{"compound": "Mg2Cd2SeTe3", "space_group": "Pmmm", "method": "PET-OMat-S (machine-learned potential)", "unit cell volume [Å³]": 212.8, "number of formula units Z": 1, "volume per atom [Å³]": 26.60}